Calculated properties

formula	space group	theory	result
Mg16Sn15O45(NO3)	R3	r2SCANh	volume of the conventional unit cell (hexagonal axes) 2671 Å³; number of formula units Z 3
AgTiO2	R-3m	r2SCAN+U	unit-cell volume (hexagonal axes) 177.4 Å³; number of atoms in the cell 12